DFT-r2SCAN gives DyAg5F8 (#82) a VB1–VB2 splitting of 0.31 eV.
DFT-PBEsol gives the (11$\bar{2}$0) Co$_{3}$Fe$_{3}$Mn surface (R3m, #160) (6.1 Å thick layer) (remark: doubtful) a magnetic moment of 1.75 μ_B/atom.